Simulation summary

At the WC level, Mo3Al3SiGe2 (C2) (remark: doubtful: it includes the strain energy of another functional's geometry) shows a ΔE_mix vs. P3212 MoAlGe and P3212 MoAlSi of 2.557 meV/atom.